Computed values

Calculations on La5Y3 [Cmmm, orthorhombic] with DFT-r2SCAN (remark: metallic, and in good metals electrons carry most of the heat) yield a B/G ratio of 1.77, a longitudinal elastic wave velocity (vl) of 3.04 km s⁻¹, a shear-wave speed cs of 1.73 km s⁻¹, an average speed of sound of 1.92 km s⁻¹, a Debye characteristic temperature of 174 K and a κph,min of 0.33 W/m·K.

Calculations on Sr4Pd3Ga [Pmm2, orthorhombic] with DFT-r2SCAN (remark: metallic, and in good metals electrons carry most of the heat) yield a B/G ratio of 2.20, a longitudinal elastic wave velocity (vl) of 3.34 km s⁻¹, a shear-wave speed cs of 1.77 km s⁻¹, an average speed of sound of 1.98 km s⁻¹, a Debye characteristic temperature of 193 K and a κph,min of 0.41 W/m·K.

With DFT-r2SCAN, we obtain for La6ZnSi2 [Immm, orthorhombic] (remark: metallic, and in good metals electrons carry most of the heat) a B/G ratio of 1.72, a longitudinal elastic wave velocity (vl) of 3.38 km s⁻¹, a shear-wave speed cs of 1.93 km s⁻¹, an average speed of sound of 2.15 km s⁻¹, a Debye characteristic temperature of 205 K and a κph,min of 0.41 W/m·K.

With DFT-r2SCAN, we obtain for TiTa [P2_1/m, monoclinic] (remark: metallic, and in good metals electrons carry most of the heat) a B/G ratio of 2.97, a longitudinal elastic wave velocity (vl) of 4.43 km s⁻¹, a shear-wave speed cs of 2.14 km s⁻¹, an average speed of sound of 2.40 km s⁻¹, a Debye characteristic temperature of 275 K and a κph,min of 0.72 W/m·K.

With r2SCAN+rVV10, we obtain for VS2 [R3m] a B/G ratio of 1.58, a longitudinal elastic wave velocity (vl) of 5.00 km s⁻¹, a shear-wave speed cs of 2.93 km s⁻¹, an average speed of sound of 3.25 km s⁻¹, a Debye characteristic temperature of 372 K and a κph,min of 0.89 W/m·K.

Calculations on Sr2IrPtGa4 [Amm2, orthorhombic] with DFT-r2SCAN (remark: metallic, and in good metals electrons carry most of the heat) yield a B/G ratio of 2.16, a longitudinal elastic wave velocity (vl) of 3.62 km s⁻¹, a shear-wave speed cs of 1.93 km s⁻¹, an average speed of sound of 2.16 km s⁻¹, a Debye characteristic temperature of 231 K and a κph,min of 0.54 W/m·K.

With DFT-r2SCAN, we obtain for SrLaIn [P6_3/mmc, hexagonal] (remark: metallic, and in good metals electrons carry most of the heat) a B/G ratio of 1.44, a longitudinal elastic wave velocity (vl) of 3.52 km s⁻¹, a shear-wave speed cs of 2.11 km s⁻¹, an average speed of sound of 2.34 km s⁻¹, a Debye characteristic temperature of 213 K and a κph,min of 0.41 W/m·K.

With r2SCAN+rVV10, we obtain for Sc7CI12 [R3, rhombohedral] a B/G ratio of 1.34, a longitudinal elastic wave velocity (vl) of 2.97 km s⁻¹, a shear-wave speed cs of 1.82 km s⁻¹, an average speed of sound of 2.01 km s⁻¹, a Debye characteristic temperature of 190 K and a κph,min of 0.37 W/m·K.

With DFT-r2SCAN, we obtain for D8m Cr5Si3 (remark: metallic, and in good metals electrons carry most of the heat) a B/G ratio of 1.12, a longitudinal elastic wave velocity (vl) of 7.21 km s⁻¹, a shear-wave speed cs of 4.60 km s⁻¹, an average speed of sound of 5.06 km s⁻¹, a Debye characteristic temperature of 654 K and a κph,min of 1.7 W/m·K. As measured, Cr5Si3 (I4/mcm) has a Debye temperature of 502 K (film, from parallel-resistor fit to resistivity curve, Bloch-Grüneisen resistivity fit).

Calculations on Ca3MgAg [P2_1/m, monoclinic] with DFT-r2SCAN (remark: metallic, and in good metals electrons carry most of the heat) yield a B/G ratio of 2.77, a longitudinal elastic wave velocity (vl) of 3.82 km s⁻¹, a shear-wave speed cs of 1.89 km s⁻¹, an average speed of sound of 2.12 km s⁻¹, a Debye characteristic temperature of 197 K and a κph,min of 0.41 W/m·K.

Calculations on BaMgZn2Al [I-4m2] with DFT-r2SCAN (remark: metallic, and in good metals electrons carry most of the heat) yield a B/G ratio of 1.67, a longitudinal elastic wave velocity (vl) of 4.22 km s⁻¹, a shear-wave speed cs of 2.44 km s⁻¹, an average speed of sound of 2.71 km s⁻¹, a Debye characteristic temperature of 280 K and a κph,min of 0.61 W/m·K.

Calculations on LuAu3 [Pmmn] with DFT-r2SCAN (remark: metallic, and in good metals electrons carry most of the heat) yield a B/G ratio of 3.53, a longitudinal elastic wave velocity (vl) of 3.21 km s⁻¹, a shear-wave speed cs of 1.46 km s⁻¹, an average speed of sound of 1.64 km s⁻¹, a Debye characteristic temperature of 183 K and a κph,min of 0.48 W/m·K.

Calculations on half-Heusler ZrPdSn with DFT-r2SCAN yield a B/G ratio of 2.09, a longitudinal elastic wave velocity (vl) of 5.09 km s⁻¹, a shear-wave speed cs of 2.75 km s⁻¹, an average speed of sound of 3.07 km s⁻¹, a Debye characteristic temperature of 329 K and a κph,min of 0.76 W/m·K.

With DFT-r2SCAN, we obtain for BaCdAsF [P4/nmm] a B/G ratio of 1.80, a longitudinal elastic wave velocity (vl) of 3.76 km s⁻¹, a shear-wave speed cs of 2.13 km s⁻¹, an average speed of sound of 2.36 km s⁻¹, a Debye characteristic temperature of 246 K and a κph,min of 0.54 W/m·K.

Calculations on Zn2FeTeO6 [P1, triclinic] with r2SCAN+U yield a B/G ratio of 3.09, a longitudinal elastic wave velocity (vl) of 6.20 km s⁻¹, a shear-wave speed cs of 2.95 km s⁻¹, an average speed of sound of 3.32 km s⁻¹, a Debye characteristic temperature of 445 K and a κph,min of 1.4 W/m·K.

Calculations on CaVSi4O11 [Pna2_1, orthorhombic] with r2SCAN+U yield a B/G ratio of 1.81, a longitudinal elastic wave velocity (vl) of 5.54 km s⁻¹, a shear-wave speed cs of 3.13 km s⁻¹, an average speed of sound of 3.48 km s⁻¹, a Debye characteristic temperature of 417 K and a κph,min of 1.1 W/m·K.

With r2SCAN+rVV10, we obtain for Ba4PdPt [C2/m, monoclinic] (remark: metallic, and in good metals electrons carry most of the heat) a B/G ratio of 2.51, a longitudinal elastic wave velocity (vl) of 2.07 km s⁻¹, a shear-wave speed cs of 1.06 km s⁻¹, an average speed of sound of 1.18 km s⁻¹, a Debye characteristic temperature of 99 K and a κph,min of 0.18 W/m·K.

With DFT-r2SCAN, we obtain for Nb2Ni2Sn [Cmmm, orthorhombic] (remark: metallic, and in good metals electrons carry most of the heat) a B/G ratio of 2.45, a longitudinal elastic wave velocity (vl) of 5.41 km s⁻¹, a shear-wave speed cs of 2.78 km s⁻¹, an average speed of sound of 3.12 km s⁻¹, a Debye characteristic temperature of 373 K and a κph,min of 0.98 W/m·K.

With DFT-r2SCAN, we obtain for Y5IrZn4 [P4/mmm, tetragonal] (remark: metallic, and in good metals electrons carry most of the heat) a B/G ratio of 1.99, a longitudinal elastic wave velocity (vl) of 4.30 km s⁻¹, a shear-wave speed cs of 2.36 km s⁻¹, an average speed of sound of 2.63 km s⁻¹, a Debye characteristic temperature of 279 K and a κph,min of 0.64 W/m·K.

With DFT-r2SCAN, we obtain for SiN2 [Pa-3, cubic] a B/G ratio of 0.95, a longitudinal elastic wave velocity (vl) of 14.1 km s⁻¹, a shear-wave speed cs of 9.31 km s⁻¹, an average speed of sound of 10.2 km s⁻¹, a Debye characteristic temperature of 1564 K and a κph,min of 4.8 W/m·K.

Calculations on NbRuRhGe [I-4m2, tetragonal] with DFT-r2SCAN (remark: metallic, and in good metals electrons carry most of the heat) yield a B/G ratio of 3.82, a longitudinal elastic wave velocity (vl) of 5.61 km s⁻¹, a shear-wave speed cs of 2.47 km s⁻¹, an average speed of sound of 2.79 km s⁻¹, a Debye characteristic temperature of 339 K and a κph,min of 0.98 W/m·K.

With DFT-r2SCAN, we obtain for NbCuSi [I4/mmm, tetragonal] (remark: metallic, and in good metals electrons carry most of the heat) a B/G ratio of 1.77, a longitudinal elastic wave velocity (vl) of 6.82 km s⁻¹, a shear-wave speed cs of 3.87 km s⁻¹, an average speed of sound of 4.30 km s⁻¹, a Debye characteristic temperature of 532 K and a κph,min of 1.4 W/m·K.

Calculations on Sr5Ag2O8 [I4/mmm, tetragonal] with DFT-r2SCAN yield a B/G ratio of 2.48, a longitudinal elastic wave velocity (vl) of 5.13 km s⁻¹, a shear-wave speed cs of 2.63 km s⁻¹, an average speed of sound of 2.95 km s⁻¹, a Debye characteristic temperature of 356 K and a κph,min of 0.95 W/m·K.

With DFT-r2SCAN, we obtain for Li2CaTa2O7 [I4/mmm, tetragonal] a B/G ratio of 1.42, a longitudinal elastic wave velocity (vl) of 6.15 km s⁻¹, a shear-wave speed cs of 3.70 km s⁻¹, an average speed of sound of 4.09 km s⁻¹, a Debye characteristic temperature of 537 K and a κph,min of 1.5 W/m·K.

Calculations on TiTa2P [Cmcm, orthorhombic] with DFT-r2SCAN (remark: metallic, and in good metals electrons carry most of the heat) yield a B/G ratio of 2.07, a longitudinal elastic wave velocity (vl) of 5.36 km s⁻¹, a shear-wave speed cs of 2.90 km s⁻¹, an average speed of sound of 3.24 km s⁻¹, a Debye characteristic temperature of 381 K and a κph,min of 0.97 W/m·K.

Calculations on SrRu2O8 [R-3, rhombohedral] with DFT-r2SCAN yield a B/G ratio of 1.78, a longitudinal elastic wave velocity (vl) of 3.27 km s⁻¹, a shear-wave speed cs of 1.85 km s⁻¹, an average speed of sound of 2.06 km s⁻¹, a Debye characteristic temperature of 244 K and a κph,min of 0.61 W/m·K.

Calculations on CoSi3P3 [P2_1, monoclinic] with DFT-r2SCAN yield a B/G ratio of 1.23, a longitudinal elastic wave velocity (vl) of 8.50 km s⁻¹, a shear-wave speed cs of 5.31 km s⁻¹, an average speed of sound of 5.85 km s⁻¹, a Debye characteristic temperature of 701 K and a κph,min of 1.7 W/m·K.

With DFT-r2SCAN, we obtain for La3Ni2Ir7 [R-3m, rhombohedral] (remark: metallic, and in good metals electrons carry most of the heat) a B/G ratio of 3.10, a longitudinal elastic wave velocity (vl) of 4.37 km s⁻¹, a shear-wave speed cs of 2.07 km s⁻¹, an average speed of sound of 2.33 km s⁻¹, a Debye characteristic temperature of 267 K and a κph,min of 0.70 W/m·K.

With DFT-r2SCAN, we obtain for Mg2Pd9Au [P4/mmm] (remark: metallic, and in good metals electrons carry most of the heat) a B/G ratio of 3.34, a longitudinal elastic wave velocity (vl) of 4.46 km s⁻¹, a shear-wave speed cs of 2.06 km s⁻¹, an average speed of sound of 2.32 km s⁻¹, a Debye characteristic temperature of 279 K and a κph,min of 0.78 W/m·K.

With DFT-r2SCAN, we obtain for Zr3Ni2Cu4 [P-62m, hexagonal] (remark: metallic, and in good metals electrons carry most of the heat) a B/G ratio of 3.06, a longitudinal elastic wave velocity (vl) of 5.19 km s⁻¹, a shear-wave speed cs of 2.48 km s⁻¹, an average speed of sound of 2.79 km s⁻¹, a Debye characteristic temperature of 337 K and a κph,min of 0.93 W/m·K.

Calculations on Fe3Al8 [C2/c, monoclinic] with DFT-r2SCAN (remark: metallic, and in good metals electrons carry most of the heat) yield a B/G ratio of 1.22, a longitudinal elastic wave velocity (vl) of 7.47 km s⁻¹, a shear-wave speed cs of 4.68 km s⁻¹, an average speed of sound of 5.15 km s⁻¹, a Debye characteristic temperature of 643 K and a κph,min of 1.6 W/m·K.

With r2SCAN+U, we obtain for MnSiO3 [Pbcn, orthorhombic] a B/G ratio of 1.99, a longitudinal elastic wave velocity (vl) of 6.47 km s⁻¹, a shear-wave speed cs of 3.55 km s⁻¹, an average speed of sound of 3.96 km s⁻¹, a Debye characteristic temperature of 520 K and a κph,min of 1.5 W/m·K.